Simulation summary

* monoclinic BiSe2 (bismuth diselenide) (No. 12): rev-vdW-DF2 density 7.31 g/cm³, signed distance to the hull of all other phases (positive above) 25 meV per atom
* tetragonal CuPdPtHf (No. 119), +2.4% equibiaxial strain in (001), other strain components zero: HSE lowest ω_opt(Γ) (< 0 if imaginary) 109.8 cm⁻¹
* film of rhombohedral Ba3W2O9(01-12) on monoclinic Cu2GeS3(010): r2SCAN+rVV10 with HSE06 band edges valence band offset E_v(Ba3W2O9) − E_v(Cu2GeS3) -3.11 eV, conduction band offset E_c(Ba3W2O9) − E_c(Cu2GeS3) 0.59 eV
* Rh3Te2 (Cmcm): r²SCAN maximum phonon frequency 217 cm⁻¹, centroid of the phonon DOS 132 cm⁻¹, first-moment Debye temperature 254 K, largest gap in the phonon spectrum 0 cm⁻¹, vibrational zero-point energy 24.6 meV per atom, specific isochoric heat capacity c_v at T = 298 K 0.213 J g⁻¹ K⁻¹
* orthorhombic Ta2LaN4 (No. 63): r²SCAN reflectance dip wavelength 510 nm, reflectance at the local minimum of the reflection spectrum 28 %
* w-aluminum nitride, Hf_Al-V_N complex: HSE spin magnetic moment in the +3 charge state 1 μ_B, spin magnetic moment in the +2 charge state 0 μ_B, spin magnetic moment in the +1 charge state 1 μ_B, spin magnetic moment in the 0 charge state 2 μ_B, spin magnetic moment in the -1 charge state 1 μ_B, spin magnetic moment in the -2 charge state 0 μ_B
* orthorhombic SnGaAg2Sr (No. 44): GGA-PBEsol (remark: without LO-TO splitting) highest Γ-point phonon frequency 205 cm⁻¹
* K2Y4Cu4Se9 (C2/m), neutral Se vacancy (site 2 of 5), 38-atom cell: HSE calculated maximum bandgap in the neighbourhood of the Fermi energy 1.599 eV, calculated energy gap between occupied and unoccupied states 1.599 eV
* orthorhombic ZnSiO3 (zinc metasilicate) (No. 72), (100) slab, O-terminated, with Si and 2 O beneath: r²SCAN occupied surface-state energy referenced to the valence band top 0.50 eV, half the trace of the surface stress tensor (tensile positive) -1.5 N/m
* Fm-3m ScN(100) on Pnma Cd2GeAs4(001): r2SCAN+rVV10 W_sep 0.546 J/m2, closest atomic contact across the interface 2.40 Å, interfacial dipole energy -1.12 eV
* Ni2AgCu2 (I4mm): EAM (force field) bulk elastic modulus 115 GPa
* hexagonal Ca3SbBO3 (No. 194), Sb_O center, under the most favorable growth conditions for the defect: r2SCAN with HSE06 band edges (remark: further charges may be stable) defect formation energy at the valence band maximum (q = +2) 1.83 eV, defect formation energy at the valence band maximum (q = +1) 2.29 eV, defect formation energy at the valence band maximum (q = 0) 4.33 eV, defect formation energy at the valence band maximum (q = -1) 6.33 eV
* rhombohedral ZrCl2(0001) on top of spinel ZnCr2O4(111): r2SCAN+rVV10 W_sep 0.18 J/m2, closest atomic contact across the interface 2.86 Å, interfacial dipole energy -0.28 eV
* Hf2TiPd2Ni2Sb4 (Pm), at 16 GPa: GGA-PBEsol average DOS within approximately ±0.4 eV of the Fermi level 0.382 states/eV per atom
* KLuZnTe3 (Cmcm): r2SCAN+rVV10 shear modulus G 13 GPa, modulus of elasticity 33 GPa
* monoclinic Ni3YSi2 (No. 12): r2SCAN, from the optical spectrum free-carrier plasma frequency ω_p 2.87 eV
* rhombohedral ZnMgTe2 (No. 160): r2SCAN+rVV10 main component V_zz of the EFG tensor at Mg -0.017 ×10²¹ V/m², magnesium electric field gradient (EFG) asymmetry parameter 0.00, abs(C_Q) for Mg 0.079 MHz, highest ν_NQR(Mg) 0.024 MHz, main component V_zz of the EFG tensor at Zn -0.33 ×10²¹ V/m², zinc electric field gradient (EFG) asymmetry parameter 0.00
* tetragonal SnMnSr4O8 (No. 123): r2SCAN+U heat of formation -2.70 eV atom⁻¹
* hexagonal MoZnN2 (No. 194), p-type conduction: HSE06 + SOC thermopower at 300 K for a doping level of 1e+18 cm⁻³ 446 μV/K, thermopower at 300 K for a doping level of 1e+19 cm⁻³ 250 μV/K, thermopower at 300 K for a doping level of 1e+20 cm⁻³ 89 μV/K, thermopower at 300 K for a doping level of 1e+21 cm⁻³ 22 μV/K
* Cs6TeBr4 (Cmcm): r2SCAN+rVV10 average Bader charge of Cs 0.80 e, average Bader charge of Te -1.46 e, average Bader charge of Br -0.84 e
* Fe5Co2 (R-3m): r²SCAN shear modulus G 109 GPa, modulus of elasticity 276 GPa, Poisson coefficient 0.27, density 8.19 g/cm³, inverse volume compressibility 196 GPa, universal anisotropy index A^U 0.48
* wurtzite zinc telluride, +4.5% [0001] uniaxial strain: r2SCAN+D3(BJ) energy relative to the unstrained structure 15.25 meV per atom, uniaxial stress (tension positive) 4.062 GPa
* cubic Laves phase Cr2Ta, +1.5% isotropic strain within the (111) plane: r²SCAN lowest ω_opt(Γ) (< 0 if imaginary) 148.6 cm⁻¹
* cubic Pd10Mg5Si16 (No. 216), electrons in the conduction band: r2SCAN + SOC (remark: The undoped crystal's own electrons and holes change the coefficient by 10 μV/K or more up to 10²¹ per cm³ at 300 K, up to 10²¹ at 600 K and up to 10²¹ at 900 K, and the second set's often at heavier doping and lower temperature too. Those values hang on the overlap, and on giving electrons and holes the same relaxation time. HSE06 gives these bands no gap) thermopower at 300 K for a doping level of 1e+18 cm⁻³ -73 μV/K, thermopower at 300 K for a doping level of 1e+19 cm⁻³ -73 μV/K, thermopower at 300 K for a doping level of 1e+20 cm⁻³ -73 μV/K, thermopower at 300 K for a doping level of 1e+21 cm⁻³ -41 μV/K